DFT results

RaAu2F12 (P-4m2, no. 115); r2SCAN+rVV10; effective mass of electrons 1.60 m_e
Cs3VOF5 (I4mm, no. 107); r2SCAN+U; effective mass of electrons 7.10 m_e
PbZr(PO4)2 (C2/m); r2SCAN; effective mass of electrons 2.40 m_e
SnZn4SSe4 (R3m, no. 160); HSE12s; effective mass of electrons 0.82 m_e
thallium(I) formate (Pnna, no. 52); r2SCAN; effective mass of electrons 0.66 m_e
Rb2In2(Te4O10)(TeO3)2 (P-1, no. 2); r2SCAN; effective mass of electrons 3.00 m_e
Rb3AgSi4 (Pmmn, no. 59); r2SCAN; effective mass of electrons 0.60 m_e
LiAgSn2Br6 (R3); r2SCAN+rVV10; effective mass of electrons 1.10 m_e